Calculated properties

RaSnO3 (space group Pm-3m) by r²SCAN shifted to the HSE06 gap => direct absorption at 589 nm 0.00 per μm, efficiency of an ideal solar cell 0.5 μm thick by direct absorption 15.6 %
KBaHgAs (space group F-43m) by r²SCAN shifted to the HSE06 gap with spin–orbit coupling => direct absorption at 589 nm 66 per μm, efficiency of an ideal solar cell 0.5 μm thick by direct absorption 25.7 %
Mg2Si (space group Fm-3m) by r²SCAN shifted to the HSE06 gap => direct absorption at 589 nm 0.00 per μm, efficiency of an ideal solar cell 0.5 μm thick by direct absorption 1.2 %
LiYPtGe (space group F-43m) by r²SCAN shifted to the HSE06 gap => direct absorption at 589 nm 33 per μm, efficiency of an ideal solar cell 0.5 μm thick by direct absorption 25.9 %